According to r2SCAN, BOF (Pbca, no. 61) has a magnetic moment of 0.00 μB/formula unit.
According to HSE06+D3, scheelite-type NaBiW2O8 (I-4, no. 82) has a net magnetic moment of 0.00 μB/formula unit.
According to r²SCAN+U+rVV10, Mn5ZrSi8O24 (P4/nbm, no. 125) (remark: the magnetic order is undecided) has a net magnetic moment of 23.00 μB per formula unit.
At the LDA level, NiCo3 (Pm-3m, no. 221) shows a net moment m per formula unit of 5.50 μB.